Simulation summary

With r2SCAN+rVV10, we obtain for covellite CuS a magnetic moment of 0.00 μB per formula unit.
With r2SCAN+rVV10, we obtain for Bi2 Mg1 Te4 in C2/m a magnetic moment of 0.00 μB per formula unit.
With r2SCAN+rVV10, we obtain for As1 Co1 Sn1 in Pmn2₁ a magnetic moment of 0.00 μB per formula unit.
Calculations on Co3 Fe1 in Pm3̄m with LDA yield a magnetic moment of 6.90 μB per formula unit.
Calculations on Mn1 Ni1 P1 in P6̄2m with r²SCAN (remark: other calculations of this phase find no net moment) yield a magnetic moment of 3.16 μB per formula unit.
With PBEsol, we obtain for Br2 Cl4 Cs1 Mn1 Rb1 in I4̄m2 (remark: another spin order may be lower) a magnetic moment of 3.00 μB per formula unit.
With HSE12s, we obtain for Pt1 S1 Se3 V1 in Cm (remark: another spin order may be lower) a magnetic moment of 1.00 μB per formula unit.
Calculations on Co2 Ir1 Ta1 in P4/mmm with r²SCAN yield a magnetic moment of 1.61 μB per formula unit.
With r²SCAN, we obtain for Co2 Ni1 Pt3 in P2₁/m a magnetic moment of 6.27 μB per formula unit.
With r2SCAN+rVV10, we obtain for Cd1 S2 Zn1 in P2/m a magnetic moment of 0.00 μB per formula unit.
Calculations on BaCa3Ni in Pm-3m with r²SCAN yield a magnetic moment of 0.42 μB per formula unit.
With r²SCAN, we obtain for Cd1 Ge1 Li2 O4 in I4̄ a magnetic moment of 0.00 μB per formula unit.
Calculations on Fe2CoNi in P4/mmm with PBE (remark: doubtful) yield a magnetic moment of 7.89 μB per formula unit.
Calculations on Cu1 I1 in P3m1 with r2SCAN+D4 yield a magnetic moment of 0.00 μB per formula unit.
Calculations on GeSe in P63mc with r2SCAN+rVV10 yield a magnetic moment of 0.00 μB per formula unit.
Calculations on Na2Mn2AsBi in P4mm with PBEsol (remark: other calculations of this phase find no net moment) yield a magnetic moment of 7.58 μB per formula unit.
Calculations on alpha-MgCl₂ with optB86b-vdW yield a magnetic moment of 0.00 μB per formula unit.
With r2SCANh, we obtain for NaTaNb2O5F6 in C2/c a magnetic moment of 0.00 μB per formula unit.
With PBEsol, we obtain for Ta14Nb4W6GeS3 in P4mm a magnetic moment of 0.00 μB per formula unit.
Calculations on Ir1 Re1 Si3 in Pbcn with r²SCAN yield a magnetic moment of 0.00 μB per formula unit.
Calculations on Ge4 O10 Sn1 in P1̄ with HSE06 yield a magnetic moment of 0.00 μB per formula unit.
Calculations on Mg1 Sb4 Se7 in C2/m with r2SCAN+rVV10 yield a magnetic moment of 0.00 μB per formula unit.
With HSE06, we obtain for TiZr2Se6 in Immm (remark: another spin order may be lower) a magnetic moment of 1.02 μB per formula unit.
With r2SCANh, we obtain for H1 N31 Si16 Zn16 in P1 a magnetic moment of 0.00 μB per formula unit.